Calculated properties

When WMo in No. 65 is calculated with PBEsol + SOC, the bulk resistivity at room temperature is 5.6 uOhm cm.
When CuRuF7 in No. 74 is calculated with r2SCAN and HSE06, the static relative permittivity is 4.8.
We ran vdW-DF2 on antifluorite Be2Si and found that its lowest zone-centre optic mode frequency (negative when imaginary) is 318.5 cm⁻¹.
When the Al(110) [Fm-3m]/BeTe(110) [F-43m] interface is calculated with r2SCAN+rVV10 (remark: this method failed a lab check: work of separation), the W_sep is 0.640 J m-2.
When TlAgB2Br8 in R-3 is calculated with r2SCAN+rVV10 shifted to the HSE06 gap, the n∞ is 2.01, the optical permittivity ε_opt is 4.03, the refractive index n (λ = 589 nm) is 2.06, the optical birefringence (λ → ∞) is 0.007, the refractive-index anisotropy at 589 nm is 0.008 and the Abbe number (νd) is 28.
We ran r2SCAN on Pd2Au5Zn5 in No. 12 and found that its density of states at the Fermi level is 0.27 per eV per atom.
When Ga5Bi in Cmmm is calculated with r2SCAN, the interband contribution to ε2 at 0.5 eV is 199, the interband contribution to ε2 at 0.75 eV is 95, the interband contribution to ε2 at 1 eV is 61, the interband contribution to ε2 at 1.25 eV is 47, the interband contribution to ε2 at 1.5 eV is 37 and the interband contribution to ε2 at 2 eV is 22.
When Nb2VSi2 in No. 127 is calculated with PBEsol, the formation energy per atom is -0.67 eV per atom.
We ran r2SCAN+rVV10 shifted to the HSE06 gap on C24H14F12N4O8Rh2 in No. 2 and found that its calculated onset energy in excess of the band gap Eg is 0.00 eV, its direct-transition absorption onset at α = 10 × 10⁴ cm⁻¹ is 1.46 eV, its linear absorption coefficient (direct transitions, 589 nm) is 0.00 per μm and its theoretical maximum power conversion efficiency of a 0.5 μm thick solar cell from direct absorption is 20.8 %.
When Sc3Ti4WN8 in No. 166 is calculated with r2SCAN, the electronic density of states at the Fermi level N(EF) is 0.39 per eV per atom.
When the CuSbF6(111) surface in No. 225 (terminated by half a layer of Cu over 3 F) is calculated with r2SCAN, the surface energy per unit area is 0.31 J m-2.
When the (201) surface of La4ZnTe3 in Cmmm is calculated with r2SCAN, the surface energy per unit area is 0.52 J m-2.